When rhombohedral LuYB$_{2}$O$_{6}$ [R$\bar{3}$] is calculated with PBE, the net magnetic moment is 0.00 μB per formula unit.
We ran PBEsol on Ba2Re2O9 [P212121] and found that its net magnetic moment is 0.00 μB per formula unit.